Compound, Theory, Cell volume (5 atoms) [Å³]
cubic NbO3Sr, PBE, 67.07